Computed values

1. monoclinic C7H6CuN5 (No. 4): r2SCAN+rVV10 volume of the conventional unit cell (38 atoms) 385.3 Å³, volume per atom 10.14 Å³
2. orthorhombic ScHfZr2N (No. 36): DFT-PBEsol volume of the conventional unit cell 368.3 Å³, number of formula units Z 4